Simulation summary

Rb2KPaS4 (P2/m)
functional: r2SCAN+rVV10
me*[010]: 2.9 m0
electron effective mass along [101]: 42 m0

Cd2Zn3Al (R-3m)
functional: vdW-DF-cx
electronic density of states near the Fermi level (within about 0.2 eV): 0.321 states/eV per atom

BaLaAg4 (Pmmm)
functional: DFT-r2SCAN
maximum ρλ over the transport axes: 20.3 ×10⁻¹⁶ Ω m²

B19 TiPt (Pmma)
functional: optB86b-vdW
net magnetization: 0.00 Bohr magnetons per atom

α-GaN, phosphorus-hydrogen pair (P_{N}–H_{i})
functional: DFT-HSE06
(-1/+1) level relative to the valence band maximum: 2.67 eV
(-1/+1) level's depth below the conduction band minimum: 0.52 eV

NiTi (P-3)
functional: DFT-HSE06
electronic density of states near the Fermi level (within about 0.4 eV): 0.731 states/eV per atom

Ag2CaMg2 (#139)
functional: DFT-r2SCAN
mean Ca Bader volume: 16.1 Å³
mean Mg Bader volume: 9.0 Å³
mean Ag Bader volume: 41.1 Å³

AgVOF4 (P21/c), (100) surface, ending in F over AgO
functional: DFT-r2SCAN
computed surface electronic gap: 1.65 eV

As2Mn2Sr (#164)
functional: DFT-HSE06
remark: not the ground state; doubtful: it relaxed to a cell whose proportions differ from the given one's by over 8%
V/N: 24.6 Å^3/atom

BaCa2Cl8Mn (#10)
functional: DFT-HSE06
computed lowest direct bandgap: 5.61 eV

GaNbSi (#63)
functional: r2SCAN+D4
ΔHf: -0.51 eV per atom

PtSe (#131)
functional: DFT-r2SCAN
VB1–VB2 splitting: 0.00 eV

Au2Ca3Sb (#164)
functional: DFT-r2SCAN
number of electrons in occupied 5d states per Au atom: 9.9
EF-referenced center of mass of the occupied Au 5d partial DOS: -4.66 eV
number of electrons in occupied 5s states per Sb atom: 1.8
EF-referenced center of mass of the occupied Sb 5s partial DOS: -9.55 eV
number of electrons in occupied 5p states per Sb atom: 4.8
EF-referenced center of mass of the occupied Sb 5p partial DOS: -2.50 eV

orthorhombic MgO6Pb2W
functional: DFT-r2SCAN
optical dielectric constant: 5.41
lattice contribution to the permittivity ε_latt: 61.1
refr. index: 2.33
optical anisotropy Δn: 0.094
below-bandgap Fresnel reflectance: 0.159
αel: 18.5 Å³ per formula unit

La2NiSn6 (Amm2)
functional: DFT-r2SCAN
net magnetization: 0.00 Bohr magnetons per atom

amorphous Al0.6Hf0.4O1.7 on a SiGe substrate
functional: r2SCAN with hybrid band edges
remark: a learned potential made the glass; this method failed its lab check
electron tunneling barrier: 2.112 eV
hole tunneling barrier: 3.82 eV

C5H11NO5S (#2)
functional: r2SCAN+rVV10
magnitude of CQ(S): 10.0 MHz
maximum sulfur nuclear quadrupole resonance (NQR) frequency: 5.17 MHz

Ba3Fe2IrO9 (#164)
functional: r2SCAN+U
average partial charge on barium by Bader partitioning: 1.60 e
average partial charge on iron by Bader partitioning: 1.89 e
average partial charge on iridium by Bader partitioning: 2.19 e
average partial charge on oxygen by Bader partitioning: -1.19 e

C16H10Fe2N2O5S (#2)
functional: r2SCAN+rVV10
number of electrons in occupied 2p states per N atom: 3.4
barycentre of the filled part of the N 2p band referenced to the valence band edge Ev: -5.64 eV
number of electrons in occupied 1s states per H atom: 0.7
barycentre of the filled part of the H 1s band referenced to the valence band edge Ev: -6.61 eV
number of electrons in occupied 3d states per Fe atom: 6.8
barycentre of the filled part of the Fe 3d band referenced to the valence band edge Ev: -1.88 eV

(11-21) Ti2Zr surface (#191)
functional: DFT-r2SCAN
workfunction: 3.39 eV

C3RuSc3 (#63)
functional: DFT-r2SCAN
V/N: 13.6 Å^3/atom

Hf5IrZn4 (P4/mmm)
functional: DFT-r2SCAN
interband ε2 at 0.5 eV: 50
interband ε2 at 0.75 eV: 33
interband ε2 at 1 eV: 28
interband ε2 at 1.25 eV: 24
interband ε2 at 1.5 eV: 27
interband ε2 at 2 eV: 27

Mg2O8Sn3 (#186), T/K = 600
functional: DFT-r2SCAN
κL along a: 6.7 W m⁻¹ K⁻¹
b-axis lattice thermal conductivity: 6.7 W m⁻¹ K⁻¹
phonon thermal conductivity parallel to c: 3.4 W m⁻¹ K⁻¹

Cu7Zr2 (#12)
functional: DFT-r2SCAN
B0: 152 GPa

Cu6F11O (#1)
functional: DFT-HSE06
computed energy band gap: 2.06 eV

Ga3Mg2Rh2 (#12)
functional: DFT-PBEsol
V/N: 16.5 Å^3/atom

NaCa2SbO (P4/mmm)
functional: G0W0 with spin-orbit coupling
computed energy band gap: 1.78 eV

C4FeTi3 (#65), double counting: fixed, bands: pbesol, kelvin: 600
functional: PBEsol+DMFT at 600 K with a fixed double counting, paramagnetic
band gap of the paramagnetic state from DMFT: 0.0 eV
DMFT mass renormalization: 1.59
γ_DMFT per f.u.: 17.5 mJ/(mol K²)
maximum persistent local magnetic moment along one axis in the paramagnetic state (DMFT): 0.76 μB
largest DMFT instantaneous on-site magnetic moment (z component): 1.85 μB

P63/mmc Ho(10-11) on Pmn21 AgCd2GaS4(100)
functional: r2SCAN+rVV10
shortest nearest-neighbour distance across the interface: 2.63 Å
interfacial dipole shift: -1.13 eV

ordered GaP0.25As0.5Sb0.25 (#6), germanium-on-arsenic substitution (site 1 of 2), 1 in every 8 substituted
functional: DFT-r2SCAN
remark: doubtful
substitutional energy: 1.11 eV

Ag2F5Pd (#15)
functional: DFT-r2SCAN
per-axis rms displacement of Ag atoms from equilibrium at 298 K: 0.133 Å
per-axis rms displacement of Pd atoms from equilibrium at 298 K: 0.100 Å
per-axis rms displacement of F atoms from equilibrium at 298 K: 0.152 Å

BaCu4Pt2 (#139)
functional: DFT (LDA)
electronic density of states near the Fermi level (within about 0.2 eV): 0.389 states/eV per atom